DFT results

Compound, Symmetry, Theory, Result
LiCu2BP2O8(OH)2, #19, r2SCAN+U, electric field gradient (EFG) V_zz at lithium nuclei 0.074 ×10²¹ V/m²; Li quadrupolar asymmetry parameter η_Q 0.18; magnitude of e²qQ/h at the Li site 0.071 MHz; highest NQR transition frequency for Li 0.036 MHz; electric field gradient (EFG) V_zz at boron nuclei -0.21 ×10²¹ V/m²; B quadrupolar asymmetry parameter η_Q 0.50
TbWB4, #55, r2SCAN, electric field gradient (EFG) V_zz at tungsten nuclei -9.54 ×10²¹ V/m²; W quadrupolar asymmetry parameter η_Q 0.06
AlCr5S8, #216, r2SCAN, electric field gradient (EFG) V_zz at aluminum nuclei 0.00 ×10²¹ V/m²
Cu6GeWS8, #186, r2SCAN, electric field gradient (EFG) V_zz at germanium nuclei -0.24 ×10²¹ V/m²; Ge quadrupolar asymmetry parameter η_Q 0.00; magnitude of e²qQ/h at the Ge site 1.13 MHz; highest NQR transition frequency for Ge 0.188 MHz; electric field gradient (EFG) V_zz at tungsten nuclei 1.96 ×10²¹ V/m²; W quadrupolar asymmetry parameter η_Q 0.00
Ni4CuZn7, P-1, r2SCAN, electric field gradient (EFG) V_zz at copper nuclei -3.87 ×10²¹ V/m²; Cu quadrupolar asymmetry parameter η_Q 0.26; magnitude of e²qQ/h at the Cu site 20.6 MHz; highest NQR transition frequency for Cu 10.4 MHz
Sc3Pd2, P4/mbm, r2SCAN, electric field gradient (EFG) V_zz at palladium nuclei -6.60 ×10²¹ V/m²; Pd quadrupolar asymmetry parameter η_Q 0.43; magnitude of e²qQ/h at the Pd site 105 MHz; highest NQR transition frequency for Pd 30.6 MHz
Tb2BiO2, I4/mmm, r2SCAN, electric field gradient (EFG) V_zz at bismuth nuclei -81.9 ×10²¹ V/m²; Bi quadrupolar asymmetry parameter η_Q 0.00; magnitude of e²qQ/h at the Bi site 836 MHz; highest NQR transition frequency for Bi 139 MHz; electric field gradient (EFG) V_zz at oxygen nuclei 0.99 ×10²¹ V/m²; O quadrupolar asymmetry parameter η_Q 0.00
GdZnGe, P63/mmc, r2SCAN, electric field gradient (EFG) V_zz at zinc nuclei 2.37 ×10²¹ V/m²; Zn quadrupolar asymmetry parameter η_Q 0.03; magnitude of e²qQ/h at the Zn site 7.00 MHz; highest NQR transition frequency for Zn 2.10 MHz; electric field gradient (EFG) V_zz at germanium nuclei -3.01 ×10²¹ V/m²; Ge quadrupolar asymmetry parameter η_Q 0.03